Nb by revPBE → volume of the unit cell 36.93 Å³, number of atoms in the cell 2
Zn6SeTe3S2 (space group C2) by PBEsol → unit cell volume (24 atoms) 473.1 Å³